DFT results

| Compound | Space group | Case | Functional | Remark | Result |
|---|---|---|---|---|---|
| Ca2Ge | Fm-3m | temperature: 300 | r2SCAN | - | phonon thermal conductivity κ_ph in the direction where it is highest, from the Boltzmann equation with r2SCAN at 300 K 6.50 W/(m·K); isotopically pure average lattice thermal conductivity at 300 K (r2SCAN, BTE) 6.77 W/(m·K); relative weight of four-phonon processes in the scattering of heat-conducting phonons at 300 K (r2SCAN Boltzmann transport) 9.0 %; Λ_50 at 300 K (phonon BTE, r2SCAN) 15.1 nm; aa component of the lattice thermal conductivity tensor at 300 K (BTE with r2SCAN force constants) 6.50 W/(m·K); lattice thermal conductivity along the b axis at 300 K (BTE, r2SCAN) 6.50 W/(m·K) |
| La2YAg | P4mm | - | r2SCAN | - | orbital-resolved DOS at E_F for La 5d (eV⁻¹ per La atom) 0.87; orbital-resolved DOS at E_F for La 4f (eV⁻¹ per La atom) 0.097; orbital-resolved DOS at E_F for Y 4d (eV⁻¹ per Y atom) 0.79; orbital-resolved DOS at E_F for Ag 4d (eV⁻¹ per Ag atom) 0.049 |
| PtCu2Al2 | P3m1 | - | PET-MAD-S 1.6 (machine-learned potential) | - | compression modulus 128 GPa |
| C18H10Br2N2O4 | No. 14 | - | rVV10 | doubtful: the cell's symmetry or starting geometry may have kept it from a lower structure; without LO-TO splitting | maximum zone-center phonon frequency (no LO-TO splitting) 3135 cm^-1 |
| ZnIr3Re2 | No. 123 | - | r2SCAN | - | DOS within ~0.2 eV of E_F 0.647 states/eV per atom |
| WPdK2S4 | No. 70 | - | r2SCAN+rVV10 | - | K 3p orbital occupancy per atom 6.0; occupied K 3p band center relative to the valence band maximum -14.39 eV; Pd 4d orbital occupancy per atom 9.1; occupied Pd 4d band center relative to the valence band maximum -2.63 eV; W 5d orbital occupancy per atom 4.8; S 3p orbital occupancy per atom 4.6 |
| tetragonal Hf3Te2 (001)/cubic InSb (110) | - | - | r2SCAN+rVV10 | this method failed a lab check: work of separation | ideal work of separation 0.26 J/m^2 |
| ordered In0.875Al0.125P | No. 216 | absolute temperature 600 K | r2SCAN+rVV10 | - | κ_L 14 W/(m·K); lattice thermal conductivity without isotope scattering 14 W/(m·K); κ_L at 100 nm grain size 5.4 W/(m·K); thermal diffusivity of the lattice 8.8 mm²/s; isochoric heat capacity Cv 1.62 MJ/(m³ K); C_v-weighted anharmonic phonon linewidth as % of frequency 1.1 |
| AlAu2Mg3Ca2 | No. 8 | - | r2SCAN | - | spectral position of the reflectivity minimum 590 nm; reflectance at the dip 60 % |
| Ag3Pt | No. 221 | uniaxial strain ∥ [001]: +2% | PBEsol | - | volume 16.2 Å3/atom |
| MgBa2TeO6 | No. 225 | - | r2SCAN | - | E_form -2.52 eV per atom |
| Au4Sr2Ge3Si(001) surface | No. 115 | Ge termination above 2 Au | r2SCAN | - | work function 4.48 eV |
| InP (110) with a Ti overlayer | - | - | r2SCAN | - | interface energy E_int -1.48 J/m^2 |
| GaIr4La2P3 | No. 115 | - | r2SCAN | - | average imaginary part of the interband relative permittivity (800–2500 nm) 23 |
| Sc2MnPt3Si4 | P-4m2 | - | r2SCAN | - | absolute local spin moment on Mn including SOC 3.36 μB |
| MnInO3 | P63cm | - | r2SCAN+U shifted to the HSE06 gap | - | ordinary refractive index at 589 nm 2.26; index of refraction for c-polarized light (589 nm) 2.31 |
| GeGaSbSe | No. 156 | isolated sheet, 2 monolayers | MS1 | doubtful | CBM depth below vacuum 4.24 eV |
| PbSiO4(332) surface | No. 141 | - | r2SCAN | - | γ_surf 0.93 J/m^2 |
| SnSc2ZnO6 | No. 146 | - | r2SCAN | - | conduction-band effective mass 0.45 m0 |
| rock-salt NaI | - | one cation vacancy plus one anion vacancy | HSE06 | - | formation energy in the dilute limit (unbound, fully charged defects) 1.48 eV |
| Cu4Y3Ca | No. 166 | - | r2SCAN | - | product of resistivity and electron mean free path along the least favourable axis 13.8 ×10⁻¹⁶ Ω m² |
| AlAs7 | P212121 | - | r2SCAN+rVV10 | - | volume 25.8 Å3/atom |
| PtLa4O8 | No. 65 | - | r2SCAN | doubtful | conduction-band effective mass 1.60 m0 |
| CoAuO2 | No. 194 | uniaxial strain ∥ [0001]: -0.75% | r2SCAN | - | volume 10.9 Å3/atom |